## Ga2 Y1 Zn2 (I4/mmm)
MACE-MPA-0 (machine-learned potential) results
conventional cell volume (10 atoms): 184.8 Å³
volume per atom: 18.48 Å³